| Crystal | Symmetry | Method | Result |
|---|---|---|---|
| AsSCl | P3m1 | r²SCAN+D3(BJ) | K0 32 GPa |
| Zr3Ni2Ge4 | C2/m | r²SCAN | zirconium 4d occupation number per atom 3.2; band center ε_4d − EF of occupied Zr states -2.65 eV; nickel 3d occupation number per atom 8.9; band center ε_3d − EF of occupied Ni states -2.41 eV; germanium 4s occupation number per atom 1.3; band center ε_4s − EF of occupied Ge states -9.68 eV |